First-principles data

r2SCAN run on Ti2Ru3Ni2Al3 (C2/m) finished: unit cell volume (Z = 2) = 264.1 Å³